DFT results

At the SCAN+rVV10 level, MgSnTeO6 (space group P312) shows a unit-cell volume of 104.2 Å³ and a number of atoms in the cell of 9.
According to r²SCAN, sodium calcium antimonide (NaCaSb) (space group F$\bar{4}$3m, no. 216) has a cell volume (Z = 4) of 398.9 Å³ and a volume per atom of 33.24 Å³.
At the optB88-vdW level, lutetium telluride (LuTe) (space group P$\bar{6}$m2, no. 187) shows a cell volume V of 55.59 Å³ and a number of atoms in the cell of 2.
According to PET-MAD-S 1.6 (machine-learned potential), ilmenite-type SnTiO3 (space group R-3) has a volume of the unit cell (hexagonal axes, 30 atoms) of 475.0 Å³.
According to r²SCAN, barium terbium iron oxide (BaTbFe$_2$O$_5$) (space group Pmma, no. 51) has a unit cell volume of 230.2 Å³ and a number of atoms in the cell of 18.
According to PET-MAD-S 1.6 (machine-learned potential), tungsten molybdenum nitride (W$_2$MoN$_3$) (space group R3, no. 146) has a cell volume V (hexagonal axes, Z = 6) of 426.5 Å³ and a volume per atom of 11.85 Å³.
According to r²SCAN+rVV10, AgTe2Se3 (space group Immm) has a volume of the unit cell (12 atoms) of 297.8 Å³.
According to GGA-PBEsol, Pd$_2$SiGe (space group P2$_1$, no. 4) (remark: doubtful: it relaxed to a cell whose proportions differ from the given one's by over 8%) has a volume of the conventional unit cell of 119.5 Å³ and a number of formula units Z of 2.
According to r²SCAN, the Sc-Pt-Al compound Sc$_3$Pt$_2$Al (space group Immm, no. 71) has a unit-cell volume (Z = 2) of 227.0 Å³.
At the r²SCAN level, the Ni-Au-In compound NiAuIn$_2$ (space group P$\bar{3}$m1, no. 164) shows a cell volume V of 78.64 Å³, a number of formula units Z of 1 and a volume per atom of 19.66 Å³.
At the PET-OMat-S (machine-learned potential) level, IrCu2Al4 (space group Cmmm) shows a cell volume V (Z = 2) of 204.8 Å³ and a volume per atom of 14.63 Å³.
At the revPBE level, corundum-type In2O3 (space group R-3c) shows a unit-cell volume (hexagonal axes, Z = 6) of 413.2 Å³.
At the r²SCAN level, the Ca-Pd-Pb compound CaPdPb (space group P$\bar{6}$2m, no. 189) shows a conventional cell volume (9 atoms) of 208.9 Å³ and a volume per atom of 23.21 Å³.
According to r²SCAN+rVV10, Re(NH$_3$)$_2$O(OH)$_2$·2H$_2$O (space group P2$_1$/c, no. 14) has a conventional cell volume (Z = 2) of 289.6 Å³.
According to GGA-PBEsol, the Mn-Co-Ni compound MnCo$_2$Ni$_5$ (space group Cmmm, no. 65) has a volume of the unit cell of 169.2 Å³ and a number of atoms in the cell of 16.
At the r²SCAN level, SrCaAlTaO$_6$ (space group R3, no. 146) shows a volume of the conventional unit cell (hexagonal axes, 30 atoms) of 344.1 Å³.